CaMgCo4 (F-43m, No. 216), -0.75% strain applied along the [001] axis / PET-OMat-S (machine-learned potential) / strain energy per atom 0.158 meV per atom / uniaxial stress (tension positive) -0.473 GPa
Bi3InS6 (P21/m) / r²SCAN+rVV10 / in-plane conduction-band effective mass 0.47 m_0 / electron DOS effective mass 0.51 m_0 / conduction-band effective DOS at 300 K 9.1e+18 per cm³ / CB1–CB2 separation 0.20 eV / effective hole mass 0.57 m_0 / in-plane hole mass 0.67 m_0
koechlinite (Bi2MoO6) / r2SCAN / hole eff. mass (b direction) 2.6 m_0 / a-axis hole effective mass 4.1 m_0 / c-axis hole mass mh,c 4.7 m_0
ordered AgTaSe2.5S0.5 (Cm, No. 8), -2% strain applied along the [010] axis / r2SCAN / lattice parameter a 14.81 Å / cell length b 3.446 Å / c lattice constant 8.131 Å / volumetric mass density 8.038 g/cc / average nearest-neighbor distance ⟨dNN⟩ 2.578 Å / distance from sulfur to the closest atom in its first coordination shell 2.529 Å
In6MoO12 (R-3, No. 148), indium-site vacancy, in the growth environment that most promotes this defect / r²SCAN with HSE06 band edges (remark: further charges may be stable) / energy of formation for net charge +2 with the electron chemical potential at the VBM 1.01 eV / energy of formation for net charge +1 with the electron chemical potential at the VBM 2.90 eV / energy of formation for net charge 0 with the electron chemical potential at the VBM 4.77 eV / energy of formation for net charge -1 with the electron chemical potential at the VBM 6.87 eV / energy of formation for net charge -3 with the electron chemical potential at the VBM 9.88 eV
Fe2P2O7·2H2O (P21/c, No. 14) / r²SCAN+U / Bader partial charge averaged over Fe sites 1.56 e / Bader partial charge averaged over H sites 0.63 e / Bader partial charge averaged over P sites 3.87 e / Bader partial charge averaged over O sites -1.49 e
TiV14Mo (Cmmm) / r2SCAN / absolute value of the nuclear quadrupole coupling constant of molybdenum 1.21 MHz / Mo NQR frequency ν_NQR (highest line) 0.350 MHz
LaPd6Bi (P4/mmm) / MACE-MPA-0 (machine-learned potential) (remark: without LO-TO splitting) / highest phonon wavenumber at q = 0 (without LO–TO splitting) 141 1/cm
InBi2Se4 (R-3m, No. 166) / r²SCAN+D3(BJ) / ΔEf -0.44 eV per atom
NiZr2S4 (Cm, No. 8) / r²SCAN shifted to the HSE06 gap / calculated absorption onset energy minus bandgap 0.21 eV / direct optical absorption onset E_onset at 10 μm⁻¹ 1.59 eV / optical absorption coefficient for vertical transitions at a wavelength of 589 nm 43 per μm / theoretical maximum power conversion efficiency of a 0.5 μm thick solar cell from direct absorption 21.9 %
MgGaTiO4 (P4122, No. 91) / r²SCAN+U / Pugh's ductility index (B/G) 2.10 / longitudinal wave speed cL 8.14 km s⁻¹ / vt 4.39 km s⁻¹ / average elastic wave velocity vm 4.91 km s⁻¹ / TD 665 K / minimum lattice thermal conductivity 2.0 W/m·K
Mn2Ga2Se5, 2D form / rVV10 (remark: not the ground state) / ΔEf -0.40 eV per atom
Sc4Pt3Sn (R-3m, No. 166) / r2SCAN / 3d-projected electron count per Sc site in the occupied bands 1.8 / DOS-weighted average of E − EF over occupied Sc 3d states -2.76 eV / 5d-projected electron count per Pt site in the occupied bands 9.0 / DOS-weighted average of E − EF over occupied Pt 5d states -3.74 eV / 5s-projected electron count per Sn site in the occupied bands 1.4 / DOS-weighted average of E − EF over occupied Sn 5s states -8.22 eV
SrAu10In2 (Fmmm) / r2SCAN / Sr 4d partial density of states at the Fermi level per eV per Sr atom 0.26 / Au 5d partial density of states at the Fermi level per eV per Au atom 0.072 / In 5s partial density of states at the Fermi level per eV per In atom 0.14 / In 5p partial density of states at the Fermi level per eV per In atom 0.32
Sr3Be2O5 (P21/c, No. 14), hole-type charge carriers / HSE06 + SOC / maximum PF/τ at 300 K 8.7 ×10¹⁰ W/(m K² s) / maximum PF/τ at 600 K 13 ×10¹⁰ W/(m K² s)
ZrTiTe3 (Cmc21, No. 36) / r²SCAN+rVV10 / total magnetic moment per atom 0.39 Bohr magnetons per atom
Mn3CoAs2 (P-4m2, No. 115) / r2SCAN / mean Bader atomic volume of manganese 11.8 Å^3 / mean Bader atomic volume of cobalt 12.1 Å^3 / mean Bader atomic volume of arsenic 20.9 Å^3
Ba2MgAl3Sn4 (P-4m2, No. 115) / r2SCAN / elastic constant C11 69.3 GPa / elastic constant C12 44.6 GPa / elastic constant C13 26.0 GPa / elastic constant C33 82.8 GPa / elastic constant C44 33.6 GPa / elastic constant C66 15.5 GPa
CoPd2 (Immm, No. 71) / r2SCAN / elastic constant C44 96.3 GPa / elastic constant C55 23.6 GPa / elastic constant C66 90.0 GPa
Sc4ZrN5 (I4/m, No. 87) / r2SCAN / volume per atom 11.5 Å^3/atom
Sr2GaBi4 (I4/mmm, No. 139) / r²SCAN+rVV10 / ε2 at 0.5 eV excluding the intraband (Drude) term 47 / ε2 at 0.75 eV excluding the intraband (Drude) term 31 / ε2 at 1 eV excluding the intraband (Drude) term 25 / ε2 at 1.25 eV excluding the intraband (Drude) term 22 / ε2 at 1.5 eV excluding the intraband (Drude) term 20 / ε2 at 2 eV excluding the intraband (Drude) term 14
beta-quartz-type beryllium fluoride / r2SCAN / volumetric mass density 2.15 g/cc; vs measured: BeF2 (amorphous): density 1.986 g/cm³ (298 K)
VCr2Mn (F-43m, No. 216) / r2SCAN / real part of the relative permittivity at 633 nm 14 / absorptive part ε2 of the complex permittivity for 633 nm light 27
CaCoC2 (Cc, No. 9) / r2SCAN / Bader partial charge averaged over Co sites 0.33 e / Bader partial charge averaged over C sites -0.89 e
Hf4TiMo (Amm2, No. 38), pressurized to 8 GPa / r²SCAN+SOC / average DOS within approximately ±0.2 eV of the Fermi level 1.061 states/eV per atom
MgGePAs (I212121) / PBEsol / wavenumber of the lowest-lying optical phonon at the Brillouin zone centre (negative if imaginary) 79.50 1/cm
Cd2SnO4 (Pbam) / r2SCAN / energy spacing of the two uppermost valence bands 0.00 eV
CeIrSiN (P4/nmm) / r2SCAN / total magnetic moment per atom 0.00 Bohr magnetons per atom
Li2BaGeO4 (I-42m, No. 121) / r2SCAN / ΔEf -2.37 eV per atom
Cr5Rh (P4/mmm, No. 123) / PBEsol (remark: doubtful) / total magnetic moment per atom 0.31 Bohr magnetons per atom
CsCrPuS3 (Cmcm, No. 63) / r²SCAN+rVV10 / calculated insulating-spin bandgap 3.11 eV
MgY deposited on GaN(10-10) / r²SCAN with HSE06 band edges (remark: this method failed its lab check) / Ec − EF at the interface 1.09 eV / EF − Ev at the interface 2.06 eV